| Compound | Space group | Case | Method | Result |
|---|---|---|---|---|
| monoclinic potassium lead hafnium telluride K2PbHfTe4 | P2/m | - | r²SCAN+rVV10 | mean electron effective mass 0.50 electron masses |
| triclinic ordered Li2Ge1.5Si0.5O5 | P1 | - | r2SCAN meta-GGA | bulk over shear modulus 1.78; longitudinal sound speed 5.77 km/s; transverse sound speed 3.27 km/s; mean sound speed 3.64 km/s; Debye temperature 468 K; minimum lattice thermal conductivity 1.3 W/(m K) |
| cubic V-Ir compound VIr7 | Fm-3m | - | r2SCAN meta-GGA | volume 14.0 Å³ per atom |
| tetragonal Mg-Al compound MgAl2 | I4_1/amd | (101) slab, outermost layer Al, subsurface Al, Al and Mg | r2SCAN meta-GGA | work function 4.06 eV |